{"compound": "W3Mo5", "space_group": "Cmmm", "method": "r2SCAN meta-GGA", "shear modulus [GPa]": 141, "Young's modulus [GPa]": 363, "Poisson ratio": 0.29, "density [g/cm³]": 13.6, "hydrostatic bulk modulus [GPa]": 290, "universal anisotropy index": 0.14}
{"compound": "Co3WTi4", "space_group": "P4/mmm, tetragonal", "method": "r2SCAN meta-GGA", "shear modulus [GPa]": 77.2, "Young's modulus [GPa]": 201, "Poisson ratio": 0.30, "density [g/cm³]": 8.16, "hydrostatic bulk modulus [GPa]": 168, "universal anisotropy index": 0.06}
{"compound": "Ti5GeSi2", "space_group": "I4/mcm", "method": "r2SCAN meta-GGA", "shear modulus [GPa]": 90.4, "Young's modulus [GPa]": 223, "Poisson ratio": 0.23, "density [g/cm³]": 4.91, "hydrostatic bulk modulus [GPa]": 136, "universal anisotropy index": 0.30}
{"compound": "TiGeF6", "space_group": "Fm-3m, cubic", "method": "r2SCAN+U", "shear modulus [GPa]": 18.8, "Young's modulus [GPa]": 51.5, "Poisson ratio": 0.37, "density [g/cm³]": 2.83, "hydrostatic bulk modulus [GPa]": 66.2, "universal anisotropy index": 7.5}